Computed values

1. TiTe [Pnma, No. 62]: r2SCAN conventional cell volume (8 atoms) 172.6 Å³, volume per atom 21.57 Å³
2. Ni12Fe5La2 [R-3m, No. 166]: r2SCAN unit cell volume (hexagonal axes, 57 atoms) 757.0 Å³
3. NiHfGe2 [Pmc21, No. 26]: PBE unit cell volume 132.5 Å³, number of atoms in the cell 8
4. SCGO (Cr9Ga3SrO19): r2SCAN+U unit cell volume (64 atoms) 661.8 Å³, volume per atom 10.34 Å³
5. ZnSe [P63/mmc, No. 194]: PBEsol cell volume V 74.14 Å³, number of formula units Z 2
6. CrC6O6 [Pnma, No. 62]: rVV10 volume of the unit cell 762.3 Å³, number of formula units Z 4, volume per atom 14.66 Å³
7. CsCl-type GaRu: LAK unit cell volume 28.15 Å³, number of formula units Z 1, volume per atom 14.07 Å³
8. AlCrB [P2/m, No. 10]: PBEsol volume of the unit cell 68.09 Å³, number of atoms in the cell 6
9. SnBaO2S [P4/mmm, No. 123]: r2SCAN unit-cell volume 90.00 Å³, number of formula units Z 1
10. zinc-blende CdTe [F-43m]: RPBE unit cell volume (Z = 4) 308.3 Å³, volume per atom 38.53 Å³
11. 9R-ZnS [R3m, No. 160]: LDA cell volume (hexagonal axes) 336.8 Å³, number of atoms in the cell 18, volume per atom 18.71 Å³
12. SnHfGe2O8 [C2/m, No. 12]: PBEsol cell volume 261.3 Å³, number of formula units Z 2, volume per atom 10.89 Å³